Computed values

formula & symmetry & theory & remark & wavenumber of the most intense infrared absorption band [cm⁻¹] \\
\hline
Sr$_2$FeTaO$_6$ & No. 14 & r²SCAN & with a line 90% as strong at 185 cm⁻¹ & 198 \\